Rh4GeSi3 (Pm) | r²SCAN | cell volume (8 atoms): 112.0 Å³
Rb5K2Te3 (I4/mmm) | r²SCAN+rVV10 | volume of the conventional unit cell (Z = 4): 2104 Å³
NaIn2GaF6 (Fm-3m, cubic) | MS1 | unit-cell volume (Z = 4): 608.9 Å³
MnRhGe (Pnma, orthorhombic) | r²SCAN | volume of the conventional unit cell (12 atoms): 178.7 Å³
Ga3Al5N7P (P3m1, trigonal) | GGA-PBEsol | conventional cell volume (Z = 1): 187.2 Å³
Mo4AlGeC2 (P-6m2) | GGA-PBEsol | cell volume V (8 atoms): 104.4 Å³
B2AsP (Pmc21, orthorhombic) | PBEsol+D3(BJ) | unit cell volume (8 atoms): 98.21 Å³
Cd2AsBr (P-6m2) | DFT-LDA | volume of the conventional unit cell: 95.76 Å³ | number of atoms in the cell: 4
GeSi5 (I-4m2, tetragonal) | SevenNet-0 (machine-learned potential) | unit cell volume (Z = 2): 250.7 Å³ | volume per atom: 20.89 Å³
Sc2AlGaO6 (R3, rhombohedral) | GGA-PBEsol | unit cell volume (hexagonal axes, 30 atoms): 305.5 Å³ | volume per atom: 10.18 Å³
ScHf2Nb (Pmm2, orthorhombic) | MS2 | unit cell volume (Z = 1): 84.36 Å³
Na2CoNH2 (Immm, orthorhombic) | r²SCAN | unit cell volume: 146.3 Å³ | number of formula units Z: 2
Rb2Pa3UO12 (R-3m) | r²SCAN | unit cell volume (hexagonal axes, 54 atoms): 1089 Å³
Na2Pd3O4 (Immm, orthorhombic) | r²SCAN | unit-cell volume: 219.5 Å³ | number of formula units Z: 2
W2RuPt (Pmmm) | r²SCAN-L | volume of the unit cell (4 atoms): 61.07 Å³
Sc2Al2BN5 (R3m, rhombohedral) | PET-MAD-S 1.6 (machine-learned potential) | unit-cell volume (hexagonal axes): 335.7 Å³ | number of formula units Z: 3
Ba4Mg3Al (P4/mmm) | r²SCAN | cell volume V: 321.8 Å³ | number of atoms in the cell: 8
TiMo3S6Te2 (P3m1, trigonal) | BEEF-vdW | unit-cell volume: 254.7 Å³ | number of formula units Z: 1
TiPtAu (P4/nmm, tetragonal) | SG4 | unit cell volume: 94.82 Å³ | number of formula units Z: 2
TlPS3 (Immm) | r²SCAN+SOC | unit cell volume: 509.2 Å³ | number of atoms in the cell: 20 | volume per atom: 25.46 Å³
Sr3Tl (P4/mmm, tetragonal) | HSE | volume of the conventional unit cell: 181.2 Å³ | number of formula units Z: 1 | volume per atom: 45.30 Å³
O2BrF (Cc) | HSE06+D3 | unit cell volume: 277.3 Å³ | number of formula units Z: 4
PrRhNiGeSb (P4/nmm, tetragonal) | PET-OMat-S (machine-learned potential) | cell volume V (10 atoms): 190.5 Å³
CaC2 (Cmcm, orthorhombic) | DFT-LDA | unit cell volume: 146.8 Å³ | number of formula units Z: 4